Simulation summary

* TlNdS2 (R-3m, no. 166): r2SCAN+rVV10 cell volume V (hexagonal axes, Z = 3) 332.2 Å³
* Na5YO4 (Pbca, no. 61): r2SCAN+rVV10 cell volume V (Z = 8) 1246 Å³
* face-centered cubic Ar: HSE06+D3 cell volume V (4 atoms) 171.1 Å³
* KTaO3 (Cmmm): SevenNet-l3i5 (machine-learned potential) cell volume V (20 atoms) 275.2 Å³
* CsKCl2 (R-3m, no. 166): HSE06 hybrid DFT cell volume V (hexagonal axes) 669.8 Å³, number of formula units Z 3, volume per atom 55.82 Å³
* WVIr2 (P4/mmm): TM (remark: doubtful: the cell isn't fully relaxed) cell volume V 56.91 Å³, number of atoms in the cell 4
* B4NP2As (Pm, no. 6): PET-MAD-S 1.6 (machine-learned potential) cell volume V 85.05 Å³, number of atoms in the cell 8
* TaAg3 (Pm-3m, no. 221): DFT (PBE) cell volume V (Z = 1) 72.30 Å³
* SnGeN2 (P63/mmc): r2SCAN meta-GGA cell volume V 108.3 Å³, number of formula units Z 2, volume per atom 13.54 Å³
* LaZrTaO6 (P312, no. 149): PBE+D3 cell volume V (Z = 1) 129.4 Å³, volume per atom 14.38 Å³
* LuMoO4I (C2/m, no. 12): optB88-vdW cell volume V (Z = 4) 534.9 Å³
* Cu2CdSnSeS3 (P1, no. 1): DFT (PBEsol) cell volume V 172.2 Å³, number of formula units Z 1
* fluorite-type BaBr2: rVV10 cell volume V (Z = 4) 458.8 Å³
* ZrSn2S2Se4 (Cm, no. 8): rev-vdW-DF2 cell volume V (18 atoms) 453.9 Å³
* PbSnS3 (R3m): rev-vdW-DF2 cell volume V (hexagonal axes, Z = 3) 367.7 Å³, volume per atom 24.51 Å³
* BaMn2Pb2 (Fmmm): DFT (PBEsol) cell volume V 536.9 Å³, number of formula units Z 4, volume per atom 26.85 Å³